Simulation summary

crystal; symmetry; functional; result
MgCr(CO3)2; P-1, triclinic; HSE06+D3; "calculated direct gap Eg^dir 3.83 eV; crystallographic density Dx 3.39 g/cc"
NaScV2O7; C2; DFT-HSE06; "calculated direct gap Eg^dir 4.75 eV; calculated band-gap energy (incl. SOC) 4.70 eV"
Cu2AuF8; C2/m, monoclinic; r²SCAN+rVV10; "calculated direct gap Eg^dir 0.15 eV; calculated band-gap energy (incl. SOC) 0.05 eV"
Na2Pb3NpSe6; C2/m, monoclinic; r²SCAN+rVV10; "calculated direct gap Eg^dir 1.06 eV; calculated band-gap energy (incl. SOC) 0.85 eV"